Simulation summary

- FrCsTeCl6 (F-43m): PET-MAD-S 1.6 (machine-learned potential) volume of the unit cell (36 atoms) 1144 Å³